DFT results

At the r2SCAN level, RbHfZr4O2N4 in P-6m2 shows a cell volume V (12 atoms) of 155.5 Å³.
According to PBEsol, Ga3AlB2N6 in Cm has a cell volume V of 309.2 Å³ and a number of formula units Z of 2.
At the optB88-vdW level, Zn₂LiNaCs₂Se₄ in C222 shows a cell volume V of 556.6 Å³, a number of formula units Z of 2 and a volume per atom of 27.83 Å³.
According to PBEsol+D3(BJ), CdMg₅TeS₂Se₃ in Pmm2 has a cell volume V of 237.3 Å³ and a number of formula units Z of 1.
According to PBE, orthorhombic PtSi in Pnma has a cell volume V (8 atoms) of 123.1 Å³.
At the r2SCAN level, CuMnS2 in Cm shows a cell volume V of 303.4 Å³ and a number of atoms in the cell of 16.
At the PBE level, ordered ZrPtSi₁.₅Ge₀.₅ in Pm shows a cell volume V of 133.1 Å³ and a number of atoms in the cell of 8.
According to r2SCAN+U, FeNiCsF₆ in P4̄m2 has a cell volume V (36 atoms) of 562.0 Å³.